Computed values

| Formula | Space group | Functional | E_g (r2SCAN, no SOC) [eV] |
|---|---|---|---|
| monoclinic NaLiCuH3 | #11 | r2SCAN meta-GGA | 2.35 |
| triclinic C16H10F10KNO | #2 | r2SCAN meta-GGA | 2.72 |
| Li4CaP2 | R-3m | r2SCAN meta-GGA | 1.48 |
| La4O3N2 | C2/m | r2SCAN meta-GGA | 1.93 |